According to r2SCAN, Fe6Ge2B [P-62m] has a magnetic moment of 1.52 Bohr magnetons per atom.

According to r²SCAN+rVV10, trigonal CaZn2As2 [P-3m1] has a magnetic moment of 0.00 Bohr magnetons per atom.

At the r2SCAN level, triclinic Tl2TiO3 [P-1] shows a magnetic moment of 0.00 Bohr magnetons per atom.

At the PBE level, cubic Na2MoO4 shows a magnetic moment of 0.00 Bohr magnetons per atom.

At the r2SCAN level, hexagonal MoP2 [P6_3/mmc] shows a magnetic moment of 0.00 Bohr magnetons per atom.

At the HSE06 level, monoclinic SrCdSnO4 [P2/m] shows a magnetic moment of 0.00 Bohr magnetons per atom.

At the r²SCAN+rVV10 level, cubic RbI2Br [P2_13] shows a magnetic moment of 0.00 Bohr magnetons per atom.

At the PBEsol level, TiFeB [Pnma] shows a magnetic moment of 0.00 Bohr magnetons per atom.